Calculated properties

Cu2ZnO4 [I4_1/amd, No. 141] was studied in LAK (remark: doubtful: it includes the strain energy of another functional's geometry), where its energy relative to the I41/a structure equals -74.02 meV/atom.